DFT results

formula  symmetry  theory  remark  result
cubic CdCo3O4  Pm-3m, No. 221  PBE  not the ground state  magnetic moment per formula unit 8.86 μB
CsNpCl6  R-3m  r2SCAN+rVV10  -  magnetic moment 0.00 μB/formula unit
tetragonal Fe3Co2  I4/mmm, No. 139  r2SCAN+SOC  -  total magnetic moment per formula unit 12.07 μB
trigonal Mg4V2O9  P-3c1, No. 165  PBE+U  -  net magnetic moment 0.00 μB/formula unit
triclinic KAg2GeF8  P-1, No. 2  r2SCAN  -  total spin moment 0.00 μB/formula unit
tetragonal RbInSiSe4  I-4, No. 82  r2SCAN  -  magnetic moment 0.00 μB per formula unit
trigonal Sc9Al3O2  P-3m1, No. 164  r2SCAN  -  magnetic moment 3.6 μB/formula unit
monoclinic CsSbS2  C2/c, No. 15  r2SCAN+rVV10  -  magnetic moment per formula unit 0.00 μB